Calculated properties

At the r2SCAN level, hexagonal Ti₆CuGa₂ [P-62m, No. 189] shows a magnetic moment per formula unit of 0.00 μB. At the r2SCAN level, orthorhombic Mn₃Pt [Pmmn, No. 59] shows a net moment m per formula unit of 0.00 μ_B. At the r2SCAN level, ZrMoN [P4/nmm] shows a magnetic moment per formula unit of 0.00 μB. At the LDA level, tetragonal MnPt₄Co₅ [P4/m, No. 83] (remark: another spin order may be lower) shows a magnetic moment of 11.97 μB/formula unit. At the r2SCAN level, orthorhombic NiBeP [Pnma, No. 62] shows a total spin moment per formula unit of 0.00 μB. According to r2SCAN, tetragonal ZrRh₂Pt₅Al₄ [I4/mmm, No. 139] has a total magnetic moment of 0.00 μB/formula unit. According to r2SCAN, rhombohedral Ti₃BO [R-3m, No. 166] has a magnetic moment of 0.00 μB/formula unit. At the r2SCAN level, monoclinic Al₂TiO₅ [C2/m, No. 12] shows a total spin moment per formula unit of 0.00 μB. At the r²SCAN+rVV10 level, orthorhombic NaCuS₂ [Pnnm, No. 58] shows a total spin moment of 0.00 μB per formula unit. At the r²SCAN+rVV10 level, RuIrTaSe6 [Pmn21] (remark: the magnetic order is undecided) shows a magnetic moment of 0.4 μB/formula unit. According to vdW-DF2, Pb2HfRuO6 [C2/m] (remark: another spin order may be lower) has a magnetic moment per formula unit of 1.98 μB. At the r²SCAN+rVV10 level, tetragonal Cs₁₀ICl₉ [P4/mmm, No. 123] shows a total spin moment per formula unit of 0.00 μB. According to r2SCAN, monoclinic LuYMgSnO₆ [P2₁, No. 4] has a net moment of 0.00 μB/formula unit. According to r2SCAN, tetragonal BaMnAsF [P4/nmm, No. 129] has a total spin moment per formula unit of 0.00 μB. According to r²SCAN+U, Ba4La4Cu4O9(BO3)3 [Pmm2] has a total magnetic moment of 0.29 μB per formula unit. According to optB88-vdW, monoclinic Mg₅MnS₆ [C2/m, No. 12] (remark: other calculations of this phase find no net moment) has a total spin moment per formula unit of 5.00 μB. At the r2SCAN level, orthorhombic SrOsB₄ [Cmmm, No. 65] (remark: the magnetic order is undecided) shows a magnetic moment of 0.00 μB/formula unit. At the r2SCAN level, Pd4Mn5 [Immm] (remark: not the ground state; doubtful: it relaxed to a cell whose proportions differ from the given one's by over 8%) shows a net magnetic moment of 21.66 μB/formula unit. At the r²SCAN+rVV10 level, Ca2RuPd [Fm-3m] (remark: the magnetic order is undecided) shows a magnetic moment per formula unit of 0.00 μB. According to r²SCAN+U+rVV10, Ni5(TeO3)4Br2 [C2/c] has a total magnetic moment of 0.00 μB/formula unit. At the r2SCAN level, tetragonal HfCuSi₂ [P4/nmm, No. 129] shows a net magnetic moment of 0.00 μB per formula unit. According to r2SCAN, YScO3 [R-3] has a magnetic moment per formula unit of 0.00 μB. According to r2SCAN, SmZn [Pm-3m] (remark: 4f moments left out; the magnetic order is undecided) has a net moment m per formula unit of 0.21 μ_B. At the r2SCAN level, Ba3Ir(CN)3 [P63/m] shows a magnetic moment of 0.00 μB/formula unit.